PtTaNbTe6 (space group Cm) by LDA (remark: doubtful: it includes the strain energy of another functional's geometry) → energy of mixing ΔE_mix (reference states: PtNb2Te6 and PtTa2Te6, both in space group C2/m) -0.045 meV per atom